First-principles data

r2SCAN+rVV10 gives ZrTiBi (I4/mmm, #139) a unit cell volume (12 atoms) of 261.0 Å³ and a volume per atom of 21.75 Å³.

PBE predicts that HfSiC₂ (P3m1, #156) has a unit cell volume of 158.9 Å³, a number of formula units Z of 3 and a volume per atom of 13.24 Å³.

r2SCAN+rVV10 predicts that MgBe₂Si₂ (P3̄m1, #164) has a volume of the conventional unit cell of 75.65 Å³ and a number of formula units Z of 1.

RPBE gives wurtzite zinc oxide (P6₃mc, #186) a unit cell volume of 50.71 Å³, a number of atoms in the cell of 4 and a volume per atom of 12.68 Å³.